Sr2Ir3O8 (C2/m) was studied in r²SCAN, where its ΔE_f equals -1.61 eV per atom.
Hf₃Zr₄Sc₅Co₂Bi₄ (Amm2, orthorhombic) was studied in GGA-PBEsol, where its ΔE_f equals -0.38 eV per atom.
ilmenite iron(II) titanate was studied in vdW-DF-cx, where its ΔE_f equals -2.33 eV per atom. Measurements on it find a formation enthalpy of -1207.1 kJ/mol (298 K).
Within r²SCAN+rVV10, Y₂Cu₂Zn (Immm, orthorhombic) is found to have a ΔE_f of -0.28 eV per atom.